First-principles data

HSE06 predicts that Al on Sn's site next to Ga on Sn's site in rutile SnO2 in P42/mnm (remark: the host may rearrange around Al_Sn–Ga_Sn(+1); a lower state of Al_Sn–Ga_Sn(+1) may be missing; shallow levels aren't counted) has a max. stable charge state of 1 e.
HSE06 gives substitutional Mn on the Al site in aluminum nitride (remark: shallow levels aren't counted) a max. stable charge state of 2 e and a lowest stable charge state of -1 e.
HSE06 gives interstitial C paired with interstitial C in diamond (carbon) (remark: shallow levels aren't counted) a max. stable charge state of 1 e and a lowest stable charge state of -1 e.
HSE06 gives a H interstitial defect paired with antisite Si on the N sublattice in β-silicon nitride (remark: shallow levels aren't counted) a max. stable charge state of 2 e and a lowest stable charge state of -2 e.
HSE06 predicts that Be on B's site next to interstitial H in h-BN in P63/mmc (remark: shallow levels aren't counted) has a max. stable charge state of 0 e and a lowest stable charge state of -2 e.
HSE06 predicts that substitutional N on the O site paired with substitutional Mg on the Ti site in anatase (titanium dioxide) (remark: Mg_Ti–N_O(+5) has rearranged away from the named sites; Mg_Ti–N_O(+5) may not be converged; shallow levels aren't counted) has a max. stable charge state of 5 e.
HSE06 gives substitutional N on the O site paired with substitutional F on the O site in IGZO in P2/m, monoclinic (ordered arrangement of the alloy atoms) (remark: F_O–N_O(+4) may not be converged; shallow levels aren't counted) a max. stable charge state of 4 e.